compound, space group, method, cell volume V (12 atoms) [Å³]
Sn₃HfSe₈, "P1, triclinic", DFT-PBE, 320.0